CaClPZn in P6<sub>3</sub>mc; r²SCAN+rVV10; volume of the unit cell (Z = 2): 177.9 Å³
CaPbS<sub>2</sub> in P4/mmm; PBE; volume of the unit cell (Z = 1): 101.5 Å³
Hg2Cd in I4/mmm; r²SCAN+rVV10; volume of the unit cell: 137.0 Å³; number of formula units Z: 2
Ir2Ga5 in C2/c; PET-MAD-S 1.6 (machine-learned potential); volume of the unit cell (28 atoms): 457.9 Å³; volume per atom: 16.35 Å³
CoMg<sub>4</sub>Ni in C222; EAM (force field) (remark: doubtful: it relaxed to a cell whose proportions differ from the given one's by over 8%); volume of the unit cell: 689.8 Å³; number of atoms in the cell: 36
Co<sub>5</sub>O<sub>8</sub>Te in R-3m; r²SCAN+U+rVV10; volume of the unit cell (hexagonal axes, Z = 3): 467.5 Å³
ordered Mg<sub>0.5</sub>Zn<sub>0.5</sub>S in R-3m; r2SCAN; volume of the unit cell (hexagonal axes, 12 atoms): 272.9 Å³
NaO<sub>6</sub>ScZr<sub>2</sub> in Amm2; MACE-MPA-0 (machine-learned potential); volume of the unit cell (Z = 2): 292.2 Å³
F<sub>13</sub>Hf<sub>2</sub>Na<sub>5</sub> in C2/m; r2SCAN; volume of the unit cell (40 atoms): 524.4 Å³
C<sub>11</sub>Mn<sub>2</sub>N<sub>4</sub>Si<sub>13</sub> in Cmc2<sub>1</sub>; r2SCAN; volume of the unit cell (Z = 4): 1250 Å³
vanadium pentafluoride (VF<sub>5</sub>) in Cc; r²SCAN+D3(BJ) (remark: doubtful: two programs disagree under rVV10); volume of the unit cell (24 atoms): 332.8 Å³
C<sub>14</sub>H<sub>10</sub>N<sub>2</sub>O in P-1; r²SCAN+rVV10; volume of the unit cell (Z = 2): 513.0 Å³